Calculated properties

With r2SCAN, against HSE06's band edges, we obtain for the point defect H_i in CuAlGeSiP4 (I-4) a defect donor level below the conduction band edge of 0.46 eV, an acceptor ionization energy ΔEA from the valence band edge of 1.03 eV, a deepest defect transition level, from the nearer of the VBM and CBM of 0.46 eV and a H⁺ interstitial formation energy at the valence band edge of 0.92 eV.